Simulation summary

formula & symmetry & functional & result \\
\hline
NaAlPoTe & Ima2 & r2SCAN & unit-cell volume (Z = 4) 490.6 Å³ \\
Mg3ZrIr4 & P4/mmm & r2SCAN & cell volume V (8 atoms) 123.8 Å³ \\
AlZn2SbO6 & R3 & PBEsol & unit-cell volume (hexagonal axes) 303.9 Å³; number of formula units Z 3 \\
cubic NaTaO3 & Pm-3m & MACE-MPA-0 (machine-learned potential) & cell volume V 63.19 Å³; number of formula units Z 1 \\
MgLaPt2Al2 & P-3m1 & PBEsol & unit-cell volume 115.9 Å³; number of formula units Z 1 \\
Ni2CuZn2Bi & P4/nmm & r2SCAN & cell volume V 186.4 Å³; number of atoms in the cell 12; volume per atom 15.53 Å³ \\
Co3GeSi & Cmcm & PBEsol & unit-cell volume (Z = 4) 234.4 Å³ \\
AuHgPbP2 & Cm & PBEsol & volume of the unit cell 439.2 Å³; number of formula units Z 4 \\
Ti3MnFe4 & P4/mmm & r2SCAN & unit-cell volume (Z = 1) 108.2 Å³; volume per atom 13.53 Å³ \\
Ra3CoTa2O9 & P-3m1 & r²SCAN+U & cell volume V (15 atoms) 214.5 Å³ \\
CaGaSiH & P3m1 & PET-OMAD-S (machine-learned potential) & unit cell volume 65.80 Å³; number of atoms in the cell 4 \\
RbBS3 & P21/c & r²SCAN+rVV10 & cell volume (20 atoms) 458.2 Å³ \\
SrRe2O8 & P-3m1 & r²SCAN+rVV10 & unit-cell volume 180.8 Å³; number of formula units Z 1 \\
Heusler FeCo2In & Fm-3m & SevenNet-l3i5 (machine-learned potential) & volume of the conventional unit cell (16 atoms) 214.0 Å³; volume per atom 13.37 Å³ \\
K2(NH3)H2 & P-1 & PBE & unit-cell volume (16 atoms) 256.8 Å³ \\
CNCl & Pmmn & r²SCAN+D4 & unit cell volume 118.7 Å³; number of atoms in the cell 6; volume per atom 19.79 Å³ \\
4H-Ge & - & r2SCAN & volume of the unit cell 182.7 Å³; number of atoms in the cell 8 \\
CeSn3 & Pm-3m & r2SCAN & volume of the conventional unit cell 106.3 Å³; number of formula units Z 1 \\
Sc3IrRhSn & I4/mmm & r2SCAN & cell volume (Z = 4) 451.1 Å³ \\
Ca5Te4Se & Immm & r²SCAN+rVV10 & cell volume V (20 atoms) 614.6 Å³ \\
CaPb4Se5 & I4/m & GFN1-xTB (tight binding) & unit cell volume 505.0 Å³; number of formula units Z 2; volume per atom 25.25 Å³ \\
ZnSiAs2 & Pmc21 & r2SCAN & cell volume V 171.8 Å³; number of formula units Z 2 \\
SiSbSe3 & R-3 & SevenNet-0+D3(BJ) (machine-learned potential) & cell volume (hexagonal axes) 752.7 Å³; number of atoms in the cell 30; volume per atom 25.09 Å³ \\
B2PN & I-42d & r2SCAN & cell volume 137.6 Å³; number of formula units Z 4; volume per atom 8.600 Å³ \\